Calculated properties

At the DFT-r2SCAN level, Ce2MgNi2 in P4/mbm shows a unit-cell volume of 203.6 Å³ and a number of atoms in the cell of 10.